First-principles data

EAM (force field) predicts that Fe4CoPd2Cu (P4/mmm) has a volume of the conventional unit cell of 100.9 Å³, a number of atoms in the cell of 8 and a volume per atom of 12.61 Å³.
r2SCAN gives Rb3La(PO4)2 (P-3m1) a volume of the conventional unit cell (14 atoms) of 243.2 Å³.
r2SCAN+D4 gives H2InBr5 (P1) a volume of the conventional unit cell (Z = 1) of 232.5 Å³.
PBE gives PbAs2S4 (P1) a volume of the conventional unit cell of 211.5 Å³ and a number of formula units Z of 1.
r2SCAN gives Hf4Mn2In5 (P2/m) a volume of the conventional unit cell (Z = 1) of 226.7 Å³ and a volume per atom of 20.61 Å³.
r2SCAN gives MgAu2SiTe4 (I-42m) a volume of the conventional unit cell of 489.8 Å³ and a number of atoms in the cell of 16.
r2SCAN gives SrLa3Ru (Cmmm) a volume of the conventional unit cell of 760.4 Å³ and a number of atoms in the cell of 20.
RPBE predicts that Li2NaGa2 (I4/mmm) has a volume of the conventional unit cell (Z = 2) of 228.2 Å³ and a volume per atom of 22.82 Å³.
PBE predicts that CaY3H6 (P-3m1) has a volume of the conventional unit cell of 289.6 Å³ and a number of formula units Z of 2.
r2SCAN predicts that MoNi4 (I4/m) has a volume of the conventional unit cell (Z = 2) of 113.2 Å³.
MACE-MPA-0 (machine-learned potential) gives Cs2CuCl3Br (I4mm) a volume of the conventional unit cell of 475.2 Å³, a number of atoms in the cell of 14 and a volume per atom of 33.94 Å³.
PBEsol gives C15 LuRh2 a volume of the conventional unit cell (Z = 8) of 400.8 Å³ and a volume per atom of 16.70 Å³.